DFT results

[HSE] BrClNp₂O₂ [P4mm, #99]: calculated smallest direct gap = 2.74 eV
[HSE] S₃ScTb [Pnma, #62] (remark: 4f levels left out): calculated smallest direct gap = 2.94 eV, calculated band gap with SOC = 2.73 eV
[HSE] SrPbTi2O6 [Amm2]: calculated smallest direct gap = 3.01 eV, calculated band gap with SOC = 2.99 eV, calculated direct band gap with SOC = 2.99 eV [measured: Pb0.5Sr0.5TiO3 (alloy): optical gap = 3.55 eV (film)]
[HSE] Ac₂Rb₃Te₆U [C2/m, #12]: calculated smallest direct gap = 1.63 eV